With r2SCAN+rVV10, we obtain for LaY₃S₆ (lanthanum yttrium sulfide) (R3̄) a magnetic moment of 0.00 μB per formula unit.

Calculations on K₂O (potassium oxide) (P4/nmm) with DFT-r2SCAN yield a magnetic moment of 0.00 μB/formula unit.

With DFT-r2SCAN, we obtain for BaAuF (barium gold fluoride) (P4/nmm) a magnetic moment of 0.00 μB per formula unit.

Calculations on Cu4TiTe4 (I-42m) with r2SCAN+rVV10 yield a magnetic moment of 0.00 μB per formula unit.

With DFT-r2SCAN, we obtain for olivine-type MnCaGeO₄ a magnetic moment of 0.00 μB per formula unit.

Calculations on Ba₂Y₅H₁₂ (barium yttrium hydride) (I4/mmm) with DFT-r2SCAN yield a magnetic moment of 0.00 μB/formula unit.

With DFT (LDA), we obtain for BaNi4O8 (R-3m) (remark: other calculations of this phase find no net moment) a net moment of 1.94 μB/formula unit.

Calculations on MnCs₂P₂O₇ (Pnma) with r2SCAN+U yield a magnetic moment of 0.00 μB/formula unit.

Calculations on cubic RbGeI₃ with r2SCAN+rVV10 yield a net magnetic moment of 0.00 μB per formula unit.

Calculations on InCuSiS₄ (I4̄) with DFT-HSE06 yield a net magnetic moment per formula unit of 0.00 μB.

With DFT-PBEsol, we obtain for VKF₂Cl₂ (P4/mmm) (remark: another spin order may be lower) a total spin moment of 2.00 μB per formula unit.

Calculations on Ta₃Ni₂Te₄ (tantalum nickel telluride) (P2/m) with r2SCAN+rVV10 yield a magnetic moment of 0.00 μB per formula unit.